Computed values

At the HSE06 level, v_V in tetragonal scheelite BiVO4 in I41/a shows a (3+/2+) level relative to the valence band maximum of 0.41 eV, a (3+/2+) level's depth below the conduction band minimum of 2.88 eV, a (-/5-) level relative to the valence band maximum of 1.60 eV and a (-/5-) level's depth below the conduction band minimum of 1.69 eV.

At the r2SCAN with HSE06 band edges level, C on O's site in cotunnite HfO2 in Pnma (site 4c at 0.48 0.25 0.84) shows a (4+/2+) level relative to the valence band maximum of 1.89 eV, a (4+/2+) level's depth below the conduction band minimum of 3.09 eV, a (-/2-) level relative to the valence band maximum of 3.21 eV and a (-/2-) level's depth below the conduction band minimum of 1.77 eV.

At the DD-RSH-CAM level, V_Ag in wurtz-stannite Ag2CdGeS4 shows a (+/-) level relative to the valence band maximum of 0.50 eV and a (+/-) level's depth below the conduction band minimum of 1.78 eV.

At the HSE06 level, O_i in monoclinic In7GaO12 in C2/c (remark: further charges may be stable) shows a (2+/0) level relative to the valence band maximum of 0.74 eV, a (2+/0) level's depth below the conduction band minimum of 1.91 eV, a (0/2-) level relative to the valence band maximum of 2.47 eV and a (0/2-) level's depth below the conduction band minimum of 0.19 eV.